First-principles data

* copper gallium oxide (CuGaO₂) (I4̄2d, #122): DFT (PBEsol) unit cell volume 186.2 Å³, number of atoms in the cell 16, volume per atom 11.64 Å³
* AcLu₃O₆ (Cm, #8): hybrid DFT (HSE06) volume of the unit cell 285.4 Å³, number of atoms in the cell 20
* AuNiIn (F-43m): hybrid DFT (HSE06) conventional cell volume (Z = 4) 232.1 Å³, volume per atom 19.34 Å³
* MoTaS₂Se₂ (P3m1, #156): PBE+D3(BJ) conventional cell volume 115.8 Å³, number of atoms in the cell 6
* B2 CoAl (Pm-3m): EAM (force field) cell volume V (Z = 1) 21.88 Å³
* Y₃Cu₂PdIn₃ (P6̄2m, #189): HISS unit cell volume (Z = 1) 192.5 Å³
* Hf₄N₃ (C2/m, #12): DFT (r2SCAN) unit cell volume 184.9 Å³, number of atoms in the cell 14
* AlTe (C2/m): PET-OMat-S+D3(BJ) (machine-learned potential) volume of the unit cell (Z = 12) 727.8 Å³
* InAl₂Se₃ (C2/m, #12): r2SCAN+D3(BJ) cell volume 640.9 Å³, number of atoms in the cell 24
* ordered Hg₀.₇₅Zn₀.₂₅Se₀.₅Te₀.₅ (R3m, #160): Stillinger-Weber (force field) unit cell volume (hexagonal axes, 24 atoms) 701.8 Å³
* CuIn (P6/mmm, #191): DFT (PBEsol) unit-cell volume (6 atoms) 108.4 Å³
* KSrNbBiO₆ (F4̄3m, #216): DFT (PBEsol) unit cell volume (Z = 4) 577.8 Å³
* molybdenum mononitride (MoN) (P6₃/mmc, #194): PET-MAD-S 1.6 (machine-learned potential) volume of the unit cell (Z = 4) 80.04 Å³
* SrCaCdGa (F4̄3m, #216): DFT (PBEsol) unit cell volume (Z = 4) 439.2 Å³
* Mg₄SnS₅ (Immm, #71): MS1 cell volume V 384.5 Å³, number of atoms in the cell 20
* FePtNi (Imm2): EAM (force field) cell volume (6 atoms) 71.57 Å³
* K₂LiBi (Cmcm, #63): DFT (r2SCAN) conventional cell volume (16 atoms) 599.0 Å³
* CsAlHf2S5O (Amm2): SevenNet-l3i5 (machine-learned potential) unit cell volume (Z = 2) 475.7 Å³
* CoGa₂Te₄ (I4̄, #82): DFT (r2SCAN) volume of the unit cell 423.5 Å³, number of atoms in the cell 14, volume per atom 30.25 Å³
* ordered In₀.₄Ga₀.₆P₀.₂As₀.₈ (Imm2, #44): hybrid DFT (HSE06) unit cell volume (20 atoms) 489.8 Å³, volume per atom 24.49 Å³
* ordered Ta₃W₀.₅Mo₀.₅ (Pmmm, #47): MACE-MPA-0 (machine-learned potential) conventional cell volume 141.4 Å³, number of atoms in the cell 8
* InGa4As2Sb3 (I-4m2): MACE-MPA-0 (machine-learned potential) unit cell volume (20 atoms) 568.7 Å³, volume per atom 28.44 Å³
* tantalum arsenide (TaAs) (Cmcm, #63): hybrid DFT (HSE06) unit cell volume 403.2 Å³, number of atoms in the cell 24, volume per atom 16.80 Å³
* CsAuC2N2 (R-3): DFT (PBEsol) unit cell volume (hexagonal axes) 1535 Å³, number of formula units Z 9